## NdLiP<sub>4</sub>N<sub>8</sub> (Pnma, #62)
r2SCAN meta-GGA results
remark: 4f levels left out
ΔE<sub>hull</sub>: 0.0 meV atom⁻¹
ρ<sub>calc</sub>: 4.08 g/cm3

## Y2IrZn (Amm2)
r2SCAN meta-GGA results
Im ε<sub>inter</sub> at ħω = 3 eV: 11
Im ε<sub>inter</sub> at ħω = 5 eV: 4.9

## In<sub>2</sub>Co<sub>2</sub>Ir<sub>2</sub>ZrHf (P-4m2, #115), -0.8% biaxial strain in the (001) plane
PBEsol+DMFT results
largest lasting magnetic moment of any d shell in the paramagnetic regime: 0.788 μ_B
highest instantaneous on-site magnetic moment of the d electrons: 1.548 μ_B
ratio of the quasiparticle effective mass to the band mass: 2.415

## AgB<sub>3</sub>O<sub>5</sub> (Pna2<sub>1</sub>, #33), hole carriers
HSE06 + spin-orbit coupling results
remark: The holes are so heavy that they may hop rather than move in bands, which the calculation assumes
maximum PF/τ at 300 K: 6.7 ×10¹⁰ W/(m K² s)
maximum PF/τ at 600 K: 7.9 ×10¹⁰ W/(m K² s)
maximum PF/τ at 900 K: 7.7 ×10¹⁰ W/(m K² s)

## YSi deposited on BeTe(110)
r2SCAN with HSE06 band edges results
remark: this method failed a lab check: a barrier's change between two contacts on one III–V crystal; this method failed a lab check: a barrier's change between two nitrides or other such compounds on Si or Ge
Φ<sub>Bn</sub>: 1.25 eV
Φ<sub>Bp</sub>: 1.16 eV

## ZnPb2S2Se (C2)
DFT (PBEsol) results
remark: doubtful
ε(0): 33

## Ba<sub>2</sub>Mg<sub>3</sub>AlGe<sub>4</sub> (barium magnesium aluminum germanide) (P-4m2, #115)
r2SCAN meta-GGA results
absorption cross section per unit volume of a small sphere in water from 400 to 700 nm: 10 μm²/μm³
absorption cross section per unit volume of a small sphere in water from 700 to 1350 nm: 8.2 μm²/μm³

## zinc-blende cadmium(II) telluride (F-43m, #216), +1% uniaxial strain along [111]
PET-MAD-S 1.6 (machine-learned potential) results
elastic strain energy: 0.281 meV atom⁻¹
σ<sub>uniaxial</sub> (tensile > 0): 0.355 GPa